La6GeAs3S2 in C2/m, no. 12 / r2SCAN+rVV10 / plasma frequency: 2.60 eV / rms Fermi velocity: 5.62 ×10⁵ m/s / resistivity times mean free path: 42.7 ×10⁻¹⁶ Ω m² / lowest plasma frequency: 2.30 eV / highest plasma frequency: 2.82 eV / resistivity times mean free path along best axis: 36.6 ×10⁻¹⁶ Ω m²